ScAlTe3 (R-3, rhombohedral) was studied in r2SCAN meta-GGA, where its unit cell volume (hexagonal axes, 30 atoms) equals 859.9 Å³.
Within PET-OMat-S (machine-learned potential), MoAs2 (C2/m) is found to have a unit cell volume of 206.1 Å³ and a number of formula units Z of 4.
Within MACE-MPA-0 (machine-learned potential), Ti5Ir (Cmmm) is found to have a volume of the conventional unit cell of 193.5 Å³ and a number of atoms in the cell of 12.
Within r2SCAN meta-GGA, Ba2YTaO6 (Fm-3m) is found to have a cell volume V (Z = 4) of 605.6 Å³.
Within r2SCAN meta-GGA, Co2VIn (Fm-3m, cubic) is found to have a volume of the conventional unit cell (16 atoms) of 213.0 Å³.
Within PET-MAD-S 1.6 (machine-learned potential), MoVC (Cmmm, orthorhombic) is found to have a unit cell volume (12 atoms) of 143.1 Å³ and a volume per atom of 11.92 Å³.
Within r2SCAN meta-GGA, Pd3PtSe8 (R-3, rhombohedral) is found to have a cell volume (hexagonal axes, Z = 3) of 726.4 Å³.
Within GGA-PBEsol, chalcopyrite ZnSiAs2 is found to have a cell volume V of 341.9 Å³ and a number of formula units Z of 4.
Within MACE-MPA-0 (machine-learned potential), GeSi3O8 (P321, trigonal) is found to have a cell volume V of 402.0 Å³, a number of atoms in the cell of 24 and a volume per atom of 16.75 Å³.
Within r2SCAN+U, CaThV2O8 (I-4) is found to have a unit-cell volume of 1516 Å³ and a number of formula units Z of 10.
Ag5PdAl9 (R3, rhombohedral) was studied in EAM (force field), where its volume of the conventional unit cell (hexagonal axes) equals 856.7 Å³, its number of atoms in the cell equals 45 and its volume per atom equals 19.04 Å³.
KHg2InS4 (I222, orthorhombic) was studied in r2SCAN meta-GGA, where its unit cell volume (Z = 2) equals 446.4 Å³.
Within PET-OMat-S (machine-learned potential), PdAuSn2 (P-3m1) is found to have a volume of the unit cell of 88.64 Å³ and a number of formula units Z of 1.
InSbSe2Te (R3m) was studied in optB88-vdW, where its cell volume (hexagonal axes, 15 atoms) equals 446.3 Å³ and its volume per atom equals 29.75 Å³.
Hf3GaN (Cmcm, orthorhombic) was studied in r2SCAN meta-GGA, where its unit-cell volume (20 atoms) equals 325.8 Å³ and its volume per atom equals 16.29 Å³.
Ti4Fe4CoIr3In4 (P-43m) was studied in r2SCAN meta-GGA (remark: doubtful), where its cell volume V equals 243.4 Å³ and its number of formula units Z equals 1.